DFT results

Ag₂HgSiS₄ in Pmn2₁, V_Si by r2SCAN with HSE06 band edges (remark: further charges may be stable) → unpaired electron count at charge +2 0.00, unpaired electron count at charge 0 0.00, unpaired electron count at charge -2 0.00, unpaired electron count at charge -3 1, unpaired electron count at charge -4 0.00
GeO (germanium(II) oxide) in Pca2₁, V_O by r2SCAN+rVV10 with HSE06 band edges (remark: further charges may be stable) → unpaired electron count at charge +1 1, unpaired electron count at charge 0 0.00, unpaired electron count at charge -2 0.00
RhF₃ (rhodium trifluoride) in R-3c, Cuᵢ by r2SCAN with HSE06 band edges → unpaired electron count at charge +1 0.00, unpaired electron count at charge 0 1
BaB₂Se₄ in Cccm, Baᵢ by r2SCAN+rVV10 with HSE06 band edges (remark: further charges may be stable) → unpaired electron count at charge +2 0.00, unpaired electron count at charge +1 1
Ba₂In₂O₅ (barium indate) in Ima2, V_O, site 8c at 0.01 0.75 0.25 by r2SCAN with HSE06 band edges (remark: further charges may be stable) → unpaired electron count at charge +2 0.00, unpaired electron count at charge +1 1
BaGeTeO₆ in P312, Ge_Te by r2SCAN with HSE06 band edges → unpaired electron count at charge 0 2, unpaired electron count at charge -1 1, unpaired electron count at charge -2 0.00
arsenopyrite-type RuSbS, As_S by r2SCAN with HSE06 band edges → unpaired electron count at charge 0 1, unpaired electron count at charge -1 0.00
hafnium tin sulfide (HfSnS₃) in Pnma, Sn_S, site 4c at 0.17 0.25 0.49 by r2SCAN+rVV10 with HSE06 band edges (remark: further charges may be stable) → unpaired electron count at charge +4 0.00, unpaired electron count at charge +3 1, unpaired electron count at charge +1 1, unpaired electron count at charge -1 1, unpaired electron count at charge -2 0.00
Ge₄Se₃S in P-1, V_Ge, site 2i at 0.24 0.87 0.38 by r2SCAN+rVV10 with HSE06 band edges → unpaired electron count at charge 0 0.00, unpaired electron count at charge -1 1, unpaired electron count at charge -2 0.00
orthorhombic calcium metagermanate perovskite, Oᵢ by r2SCAN with HSE06 band edges (remark: further charges may be stable) → unpaired electron count at charge +1 1, unpaired electron count at charge 0 0.00, unpaired electron count at charge -2 0.00
delafossite copper(I) aluminate in R-3m, Al_Cu by r2SCAN with HSE06 band edges → unpaired electron count at charge +2 0.00, unpaired electron count at charge +1 1, unpaired electron count at charge 0 0.00, unpaired electron count at charge -1 1
tetragonal diarsenic pentoxide, S_O, site 8b at 0.02 0.76 0.67 by r2SCAN with HSE06 band edges → unpaired electron count at charge +1 1, unpaired electron count at charge 0 0.00
GaVO4 in C2/m, Ga vacancy by r2SCAN with HSE06 band edges (remark: further charges may be stable) → unpaired electron count at charge +3 0.00, unpaired electron count at charge +2 1, unpaired electron count at charge +1 2, unpaired electron count at charge -3 0.00
Ba₂MgBi₂ intermetallic in Cmc2₁, V_Bi, site 4a at 0 0.44 0.79 by r2SCAN+rVV10 with HSE06 band edges → unpaired electron count at charge +2 1, unpaired electron count at charge +1 0.00, unpaired electron count at charge 0 1
strontium calcium oxide (Sr₂CaO₃) in P-3m1, N_O, site 2d at 1/3 2/3 0.85 by r2SCAN with HSE06 band edges → unpaired electron count at charge +2 1, unpaired electron count at charge +1 2, unpaired electron count at charge 0 1, unpaired electron count at charge -1 0.00
C₁₄H₁₀N₆S₄Zn in P2₁2₁2, V_H, site 4c at 0.22 0.22 0.93 by r2SCAN+rVV10 with HSE06 band edges → unpaired electron count at charge +1 0.00, unpaired electron count at charge 0 1, unpaired electron count at charge -1 0.00
monoclinic RbTaO3 in C2/m, Ba on Rb's site, site 4i at 0.34 0 0.26 by r2SCAN with HSE06 band edges (remark: further charges may be stable) → unpaired electron count at charge +1 0.00, unpaired electron count at charge 0 1
Ba3Sn2O7 in I4/mmm, O vacancy, site 2b at 0 0 0.5 by r2SCAN with HSE06 band edges (remark: further charges may be stable) → unpaired electron count at charge +2 0.00, unpaired electron count at charge +1 1, unpaired electron count at charge 0 0.00
rubidium yttrium oxide (RbYO₂) in R-3m, Ba_Rb by r2SCAN with HSE06 band edges (remark: further charges may be stable) → unpaired electron count at charge +1 0.00, unpaired electron count at charge 0 1
tungsten molybdenum selenide (WMo₃Se₈) in P-6m2, V_Mo, site 2h at 1/3 2/3 0.25 by r2SCAN+rVV10 with HSE06 band edges → unpaired electron count at charge 0 2, unpaired electron count at charge -1 3, unpaired electron count at charge -2 0.00, unpaired electron count at charge -4 0.00
ZnSiSb2 in I-42d, interstitial Sb by r2SCAN+rVV10 with HSE06 band edges → unpaired electron count at charge +1 0.00, unpaired electron count at charge 0 1, unpaired electron count at charge -1 0.00
lithium tantalum oxide (LiTaO₂) in P6₃/mmc, F_O by r2SCAN with HSE06 band edges (remark: further charges may be stable) → unpaired electron count at charge +1 0.00, unpaired electron count at charge 0 1, unpaired electron count at charge -1 0.00
Na₂Ba₂UO₂S₄ in P-1, V_S, site 2i at 0.32 0.66 0.82 by r2SCAN with HSE06 band edges (remark: further charges may be stable) → unpaired electron count at charge +2 0.00, unpaired electron count at charge +1 1
magnesium titanium oxide (Mg₂Ti₃O₈) in P6₃mc, Tiᵢ by r2SCAN with HSE06 band edges (remark: further charges may be stable) → unpaired electron count at charge +4 0.00, unpaired electron count at charge +3 1, unpaired electron count at charge +2 0.00